Formula & Space group & System & Method & Result \\
\hline
CoZrP & Pnma, orthorhombic & double counting: fixed, kelvin: 600 & PBEsol+DMFT at 600 K with a fixed double counting & magnetic ions' share of the states at the poorer edge of the gap by DMFT, taken as 0 if there is no gap or a wide band sets it 0.0 % \\
CrAl$_3$O$_6$ & R3, rhombohedral & double counting: following, kelvin: 600 & PBEsol+DMFT at 600 K & magnetic ions' share of the states at the poorer edge of the gap by DMFT, taken as 0 if there is no gap or a wide band sets it 79 %; mean lasting moment of the Cr atoms by DMFT 2.9 μB \\
LaCoSi & P4/nmm & double counting: fixed, kelvin: 600 & PBEsol+DMFT at 600 K with a fixed double counting & magnetic ions' share of the states at the poorer edge of the gap by DMFT, taken as 0 if there is no gap or a wide band sets it 0.0 % \\
Co$_2$KS$_2$ & I4/mmm, tetragonal & double counting: fixed, kelvin: 600 & PBEsol+DMFT at 600 K with a fixed double counting & magnetic ions' share of the states at the poorer edge of the gap by DMFT, taken as 0 if there is no gap or a wide band sets it 0.0 %; mean lasting moment of the Co atoms by DMFT 1.4 μB \\
NeV$_2$S$_4$ & C2/m, monoclinic & double counting: fixed, kelvin: 600 & PBEsol+DMFT at 600 K with a fixed double counting & magnetic ions' share of the states at the poorer edge of the gap by DMFT, taken as 0 if there is no gap or a wide band sets it 0.0 % \\
Tl2CoPdF6 & P4/mmm & double counting: following, kelvin: 600 & PBEsol+DMFT at 600 K & magnetic ions' share of the states at the poorer edge of the gap by DMFT, taken as 0 if there is no gap or a wide band sets it 82 % \\
Mn4Ge & I4/m & double counting: fixed, kelvin: 600 & PBEsol+DMFT at 600 K with a fixed double counting & magnetic ions' share of the states at the poorer edge of the gap by DMFT, taken as 0 if there is no gap or a wide band sets it 0.0 % \\
β-CoO$_2$H$_2$ & - & double counting: following, kelvin: 600 & PBEsol+DMFT at 600 K & magnetic ions' share of the states at the poorer edge of the gap by DMFT, taken as 0 if there is no gap or a wide band sets it 0.0 % \\
Pd$_2$Co$_2$Re & P6$_3$/mmc, hexagonal & u: 7.3, double counting: fixed, kelvin: 600 & PBEsol+DMFT at 600 K with U = 7.3 eV and a fixed double counting & magnetic ions' share of the states at the poorer edge of the gap by DMFT, taken as 0 if there is no gap or a wide band sets it 0.0 % \\
V$_2$SiO$_4$ & Fd$\bar{3}$m, cubic & double counting: following, kelvin: 600 & PBEsol+DMFT at 600 K & magnetic ions' share of the states at the poorer edge of the gap by DMFT, taken as 0 if there is no gap or a wide band sets it 92 % \\
Ni2Fe2YCaGe2Si2 & No. 115 & double counting: fixed, kelvin: 600 & PBEsol+DMFT at 600 K with a fixed double counting & magnetic ions' share of the states at the poorer edge of the gap by DMFT, taken as 0 if there is no gap or a wide band sets it 0.0 % \\
full-Heusler TiFe$_2$Sb & - & double counting: fixed, kelvin: 600 & PBEsol+DMFT at 600 K with a fixed double counting & magnetic ions' share of the states at the poorer edge of the gap by DMFT, taken as 0 if there is no gap or a wide band sets it 0.0 % \\
CrAcLaS$_4$ & I4mm, tetragonal & double counting: following, kelvin: 600 & PBEsol+DMFT at 600 K & magnetic ions' share of the states at the poorer edge of the gap by DMFT, taken as 0 if there is no gap or a wide band sets it 0.0 % \\
MnTlF$_4$ & C2/c, monoclinic & double counting: following, kelvin: 600 & PBEsol+DMFT at 600 K & magnetic ions' share of the states at the poorer edge of the gap by DMFT, taken as 0 if there is no gap or a wide band sets it 1 % \\
MnTcAs & P$\bar{6}$2m, hexagonal & double counting: fixed, kelvin: 600 & PBEsol+DMFT at 600 K with a fixed double counting & magnetic ions' share of the states at the poorer edge of the gap by DMFT, taken as 0 if there is no gap or a wide band sets it 0.0 % \\
Co$_6$HfLaB$_4$ & Pmmm, orthorhombic & - & PBEsol+DMFT at 600 K with a fixed double counting & magnetic ions' share of the states at the poorer edge of the gap by DMFT, taken as 0 if there is no gap or a wide band sets it 0.0 % \\
FeO$_2$H & P31m, trigonal & double counting: following, kelvin: 600 & PBEsol+DMFT at 600 K & magnetic ions' share of the states at the poorer edge of the gap by DMFT, taken as 0 if there is no gap or a wide band sets it 37 % \\
rhombohedral TiF$_3$ & - & double counting: following, kelvin: 600 & PBEsol+DMFT at 600 K & magnetic ions' share of the states at the poorer edge of the gap by DMFT, taken as 0 if there is no gap or a wide band sets it 93 % \\
Co$_2$YKO$_5$ & P4/mmm, tetragonal & double counting: following, kelvin: 600 & PBEsol+DMFT at 600 K & magnetic ions' share of the states at the poorer edge of the gap by DMFT, taken as 0 if there is no gap or a wide band sets it 81 % \\
wurtzite CoO & P6$_3$mc, hexagonal & double counting: following, kelvin: 600 & PBEsol+DMFT at 600 K & magnetic ions' share of the states at the poorer edge of the gap by DMFT, taken as 0 if there is no gap or a wide band sets it 0.0 %; mean lasting moment of the Co atoms by DMFT 2.9 μB \\
Fe7Pt2Ga & Cmmm & double counting: fixed, kelvin: 600 & PBEsol+DMFT at 600 K with a fixed double counting & magnetic ions' share of the states at the poorer edge of the gap by DMFT, taken as 0 if there is no gap or a wide band sets it 0.0 %; mean lasting moment of the Fe atoms by DMFT 2.1 μB \\
Ba3Mn2Ni4As6 & I4/mmm & double counting: fixed, kelvin: 600 & PBEsol+DMFT at 600 K with a fixed double counting & magnetic ions' share of the states at the poorer edge of the gap by DMFT, taken as 0 if there is no gap or a wide band sets it 0.0 % \\
Ru2NbO6 & P42/mnm & double counting: following, kelvin: 600 & PBEsol+DMFT at 600 K & magnetic ions' share of the states at the poorer edge of the gap by DMFT, taken as 0 if there is no gap or a wide band sets it 0.0 % \\
VSb2 & I4/mcm & double counting: fixed, kelvin: 600 & PBEsol+DMFT at 600 K with a fixed double counting & magnetic ions' share of the states at the poorer edge of the gap by DMFT, taken as 0 if there is no gap or a wide band sets it 0.0 % \\
inverse spinel Mn$_2$NiO$_4$ & Imma, orthorhombic & double counting: following, kelvin: 600 & PBEsol+DMFT at 600 K & magnetic ions' share of the states at the poorer edge of the gap by DMFT, taken as 0 if there is no gap or a wide band sets it 37 % \\
Mn2RuSi & F-43m & - & PBEsol+DMFT at 600 K with a fixed double counting & magnetic ions' share of the states at the poorer edge of the gap by DMFT, taken as 0 if there is no gap or a wide band sets it 0.0 %; mean lasting moment of the Mn atoms by DMFT 1.9 μB \\
VScH$_4$ & P4/mmm, tetragonal & double counting: fixed, kelvin: 600 & PBEsol+DMFT at 600 K with a fixed double counting & magnetic ions' share of the states at the poorer edge of the gap by DMFT, taken as 0 if there is no gap or a wide band sets it 0.0 % \\
ordered CoTe$_{0.5}$Se$_{0.5}$ & P$\bar{6}$m2, hexagonal & double counting: fixed, kelvin: 600 & PBEsol+DMFT at 600 K with a fixed double counting & magnetic ions' share of the states at the poorer edge of the gap by DMFT, taken as 0 if there is no gap or a wide band sets it 0.0 % \\
Cr2O3 & R-3c & u: 6.5, double counting: following, kelvin: 600 & PBEsol+DMFT at 600 K with U = 6.5 eV & magnetic ions' share of the states at the poorer edge of the gap by DMFT, taken as 0 if there is no gap or a wide band sets it 82 % \\
Fe$_4$TaAs$_2$ & P4$_2$/mnm, tetragonal & double counting: fixed, kelvin: 600 & PBEsol+DMFT at 600 K with a fixed double counting & magnetic ions' share of the states at the poorer edge of the gap by DMFT, taken as 0 if there is no gap or a wide band sets it 0.0 % \\
ZrCo$_2$Ge & Fm$\bar{3}$m, cubic & double counting: fixed, kelvin: 600 & PBEsol+DMFT at 600 K with a fixed double counting & magnetic ions' share of the states at the poorer edge of the gap by DMFT, taken as 0 if there is no gap or a wide band sets it 0.0 % \\
Fe$_4$TaHf & F$\bar{4}$3m, cubic & double counting: fixed, kelvin: 600 & PBEsol+DMFT at 600 K with a fixed double counting & magnetic ions' share of the states at the poorer edge of the gap by DMFT, taken as 0 if there is no gap or a wide band sets it 0.0 % \\